First-principles data

## SnCsIO₆ (P312)
r2SCAN results
energy above hull: 45 meV/atom
cohesive energy: 3.62 eV/atom
density: 4.74 g/cm³
formation energy with spin-orbit coupling: -1.136 eV/atom

## Hg₂CaCl₆ (P-31m)
r2SCAN results
bulk modulus: 38 GPa

## PaNdSe₄ (C2/m)
r2SCAN+rVV10 shifted to the HSE06 gap results
remark: 4f levels left out
calculated onset above band gap: 0.36 eV
onset of direct absorption at 10 per μm: 2.65 eV
direct absorption at 589 nm: 0.45 per μm
efficiency of an ideal solar cell 0.5 μm thick by direct absorption: 15.8 %

## Ba2IrF8 (C2/m)
r2SCAN results
net magnetic moment: 0.0 μB per atom

## Y2Ni2Pt5Al (P4/mbm)
r2SCAN results
field gradient Vzz (Al): -0.82 ×10²¹ V/m²
field gradient's asymmetry (Al): 0.00
quadrupole coupling size (Al): 2.92 MHz
highest NQR line (Al): 0.875 MHz

## CON₆ (Pnma)
r2SCAN+rVV10 results
mean Bader charge (C): 1.93 e
mean Bader charge (O): -1.22 e
mean Bader charge (N): -0.12 e

## guanajuatite (Bi₂Se₃)
r2SCAN shifted to the HSE06 gap+SOC results
refractive index at long wavelengths: 4.17
electronic permittivity: 17.4
refractive index at 589 nm: 4.88
birefringence at long wavelengths: 0.622
birefringence at 589 nm: 0.318
onset of direct absorption at 1 per μm: 1.05 eV
expt.: Bi2Se3 (R-3m): electronic permittivity = 29 (in the basal plane, 298 K, free-carrier (Drude) part separated, infrared reflectance oscillator fit)

## Ca₀.₇Ti₀.₂La₀.₀₅B₀.₀₅ metallic glass
r2SCAN results
remark: a learned potential made the glass
density: 2.062 g/cm³
mean coordination: 12.0
mean bond length: 3.662 Å
formation energy: 0.141 eV/atom

## InSiTe₃ (P-31m), holes in the valence band
r2SCAN+SOC results
remark: The undoped crystal's own electrons and holes change the coefficient by 10 μV/K or more up to 10¹⁸ per cm³ at 600 K and up to 10¹⁹ at 900 K, and the second set's often at heavier doping and lower temperature too. Those values, of which some even have their sign reversed, hang on the gap, and on giving electrons and holes the same relaxation time. r2SCAN usually makes a gap too narrow. HSE06 gives these bands a gap of 0.81 eV
highest power factor over relaxation time (300 K): 16 ×10¹⁰ W/(m K² s)
highest power factor over relaxation time (600 K): 37 ×10¹⁰ W/(m K² s)
highest power factor over relaxation time (900 K): 51 ×10¹⁰ W/(m K² s)

## AgBaSb (P6₃/mmc), potassium substituting for barium, in the growth that favours it most
r2SCAN+rVV10 with HSE06 band edges results
remark: Its formation energy is below zero at every Fermi level, so either the crystal takes up this defect in bulk, or a competing phase that would limit it isn't listed
formation energy with Fermi level at valence band top (charge 0): -0.13 eV
formation energy with Fermi level at valence band top (charge -1): -0.12 eV

## AgK₂Sb (Cmcm), 121Sb Mössbauer effect
r2SCAN+rVV10 results
isomer shift against InSb (Sb): 1.12 mm/s
quadrupole coupling (Sb): 4.06 mm/s
field gradient Vzz (Sb): -9.27 ×10²¹ V/m²
field gradient's asymmetry (Sb): 0.77

## CuGaAl (I4mm)
r2SCAN results
formation energy: 0.0 eV per atom

## KSb (P2₁/c), antimony vacancy, site 4e at 0.32 0.6 0.29
DD-RSH-CAM results
transition level above valence band (+1/-1): 1.07 eV

## Ta2PdSe4S2 (C2/m)
r2SCAN+rVV10 results
barrier to sliding: 4.69 meV/Å²
barrier to sliding, at the harder gap if there are two: 4.69 meV/Å²

## Ti₂SrO₅ (C2)
r2SCAN results
vibrational free energy (50 K): 67 meV/atom
vibrational free energy (100 K): 65 meV/atom
vibrational free energy (200 K): 55 meV/atom
vibrational free energy (298 K): 39 meV/atom
vibrational free energy (600 K): -49 meV/atom
vibrational free energy (1000 K): -221 meV/atom

## Sr₄O₄Se₃ (Pm), strontium vacancy, site 2c at 0.75 0.28 0.5
r2SCAN with HSE06 band edges results
remark: further charges may be stable
zero phonon line (electron capture at charge 0): 1.81 eV
relaxation energy (electron capture at charge 0): 1.61 eV
mean phonon energy (electron capture at charge 0): 39 meV
lower bound on the Huang Rhys factor (electron capture at charge 0): 41.7
classical barrier to nonradiative capture (electron capture at charge 0): 0.01 eV